r²SCAN+rVV10 gives cubic BaCaAgBi (space group F-43m, #216) a root-mean-square displacement of Ba along one axis at 298 K of 0.124 Å, a root-mean-square displacement of Ca along one axis at 298 K of 0.136 Å, a root-mean-square displacement of Ag along one axis at 298 K of 0.186 Å and a root-mean-square displacement of Bi along one axis at 298 K of 0.121 Å. r²SCAN+U gives monoclinic MnVF$_{5}$ (space group C2/c, #15) a root-mean-square displacement of Mn along one axis at 298 K of 0.096 Å, a root-mean-square displacement of V along one axis at 298 K of 0.079 Å and a root-mean-square displacement of F along one axis at 298 K of 0.138 Å. r2SCAN predicts that Mg3ZnO4 (space group Pm-3m) has a root-mean-square displacement of Mg along one axis at 298 K of 0.065 Å, a root-mean-square displacement of Zn along one axis at 298 K of 0.066 Å and a root-mean-square displacement of O along one axis at 298 K of 0.065 Å. r²SCAN+rVV10 predicts that monoclinic Ba$_{2}$CaAl$_{2}$P$_{4}$ (space group C2/m, #12) has a root-mean-square displacement of Ba along one axis at 298 K of 0.103 Å, a root-mean-square displacement of Ca along one axis at 298 K of 0.094 Å, a root-mean-square displacement of Al along one axis at 298 K of 0.089 Å and a root-mean-square displacement of P along one axis at 298 K of 0.089 Å. r2SCAN gives cubic PtAg$_{3}$ (space group Pm-3m, #221) a root-mean-square displacement of Pt along one axis at 298 K of 0.085 Å and a root-mean-square displacement of Ag along one axis at 298 K of 0.087 Å. r2SCAN predicts that ThCr2Si2-type BaZn$_{2}$P$_{2}$ has a root-mean-square displacement of Ba along one axis at 298 K of 0.124 Å, a root-mean-square displacement of Zn along one axis at 298 K of 0.104 Å and a root-mean-square displacement of P along one axis at 298 K of 0.094 Å. r2SCAN gives triclinic AgCuF$_{3}$ (space group P-1, #2) a root-mean-square displacement of Ag along one axis at 298 K of 0.143 Å, a root-mean-square displacement of Cu along one axis at 298 K of 0.102 Å and a root-mean-square displacement of F along one axis at 298 K of 0.147 Å. r2SCAN predicts that BP3N6 (space group P21/c) has a root-mean-square displacement of B along one axis at 298 K of 0.056 Å, a root-mean-square displacement of P along one axis at 298 K of 0.049 Å and a root-mean-square displacement of N along one axis at 298 K of 0.062 Å. r2SCAN gives monoclinic Sr$_{6}$AlIr$_{2}$O$_{12}$ (space group C2/m, #12) a root-mean-square displacement of Sr along one axis at 298 K of 0.077 Å, a root-mean-square displacement of Al along one axis at 298 K of 0.063 Å, a root-mean-square displacement of Ir along one axis at 298 K of 0.050 Å and a root-mean-square displacement of O along one axis at 298 K of 0.089 Å. r2SCAN gives hexagonal CuRhO$_{2}$ (space group P6$_{3}$/mmc, #194) a root-mean-square displacement of Cu along one axis at 298 K of 0.106 Å, a root-mean-square displacement of Rh along one axis at 298 K of 0.057 Å and a root-mean-square displacement of O along one axis at 298 K of 0.071 Å. r²SCAN+U predicts that AgCuFe2O4 (space group P-6m2) has a root-mean-square displacement of Ag along one axis at 298 K of 0.094 Å, a root-mean-square displacement of Cu along one axis at 298 K of 0.112 Å, a root-mean-square displacement of Fe along one axis at 298 K of 0.073 Å and a root-mean-square displacement of O along one axis at 298 K of 0.076 Å. r2SCAN predicts that orthorhombic MgAl$_{3}$SiO$_{6}$(BO$_{3}$) (space group Pnma, #62) has a root-mean-square displacement of Mg along one axis at 298 K of 0.069 Å, a root-mean-square displacement of Al along one axis at 298 K of 0.059 Å, a root-mean-square displacement of Si along one axis at 298 K of 0.056 Å, a root-mean-square displacement of B along one axis at 298 K of 0.065 Å and a root-mean-square displacement of O along one axis at 298 K of 0.072 Å. r2SCAN gives orthorhombic Ge$_{2}$ON$_{2}$ (space group Imm2, #44) a root-mean-square displacement of Ge along one axis at 298 K of 0.064 Å, a root-mean-square displacement of O along one axis at 298 K of 0.090 Å and a root-mean-square displacement of N along one axis at 298 K of 0.077 Å. r²SCAN+rVV10 gives monoclinic ordered Sc$_{2}$Te$_{2.5}$S$_{0.5}$ (space group C2/m, #12) a root-mean-square displacement of Sc along one axis at 298 K of 0.103 Å, a root-mean-square displacement of Te along one axis at 298 K of 0.100 Å and a root-mean-square displacement of S along one axis at 298 K of 0.094 Å. r2SCAN gives cubic Ti$_{6}$Pd$_{7}$Al$_{16}$ (space group Fm-3m, #225) a root-mean-square displacement of Ti along one axis at 298 K of 0.113 Å, a root-mean-square displacement of Pd along one axis at 298 K of 0.074 Å and a root-mean-square displacement of Al along one axis at 298 K of 0.077 Å. r²SCAN+rVV10 predicts that monoclinic SbF$_{5}$ (space group C2/c, #15) has a root-mean-square displacement of Sb along one axis at 298 K of 0.110 Å and a root-mean-square displacement of F along one axis at 298 K of 0.146 Å. r²SCAN+U predicts that rhombohedral Cr$_{2}$(SO$_{4}$)$_{3}$ (space group R-3, #148) has a root-mean-square displacement of Cr along one axis at 298 K of 0.067 Å, a root-mean-square displacement of S along one axis at 298 K of 0.069 Å and a root-mean-square displacement of O along one axis at 298 K of 0.102 Å. r2SCAN gives Sc2MgGa2 (space group P4/mbm) a root-mean-square displacement of Sc along one axis at 298 K of 0.090 Å, a root-mean-square displacement of Mg along one axis at 298 K of 0.103 Å and a root-mean-square displacement of Ga along one axis at 298 K of 0.085 Å. r²SCAN+U predicts that tetragonal GaCrMoO$_{6}$ (space group P4$_{2}$nm, #102) has a root-mean-square displacement of Ga along one axis at 298 K of 0.067 Å, a root-mean-square displacement of Cr along one axis at 298 K of 0.056 Å, a root-mean-square displacement of Mo along one axis at 298 K of 0.057 Å and a root-mean-square displacement of O along one axis at 298 K of 0.070 Å. r2SCAN predicts that β-OsP$_{4}$ (space group P-1, #2) has a root-mean-square displacement of Os along one axis at 298 K of 0.047 Å and a root-mean-square displacement of P along one axis at 298 K of 0.058 Å. r2SCAN predicts that cubic Fe$_{15}$Ni (space group Pm-3m, #221) has a root-mean-square displacement of Fe along one axis at 298 K of 0.065 Å and a root-mean-square displacement of Ni along one axis at 298 K of 0.066 Å. r2SCAN predicts that orthorhombic Sc$_{4}$BiS$_{2}$ (space group Cmcm, #63) has a root-mean-square displacement of Sc along one axis at 298 K of 0.095 Å, a root-mean-square displacement of Bi along one axis at 298 K of 0.086 Å and a root-mean-square displacement of S along one axis at 298 K of 0.079 Å. r2SCAN gives orthorhombic Ag$_{3}$TaS$_{4}$ (space group Pmn2$_{1}$, #31) a root-mean-square displacement of Ag along one axis at 298 K of 0.221 Å, a root-mean-square displacement of Ta along one axis at 298 K of 0.123 Å and a root-mean-square displacement of S along one axis at 298 K of 0.165 Å. r2SCAN predicts that RbNdP4O12 (space group C2/c) has a root-mean-square displacement of Rb along one axis at 298 K of 0.168 Å, a root-mean-square displacement of Nd along one axis at 298 K of 0.078 Å, a root-mean-square displacement of P along one axis at 298 K of 0.084 Å and a root-mean-square displacement of O along one axis at 298 K of 0.111 Å.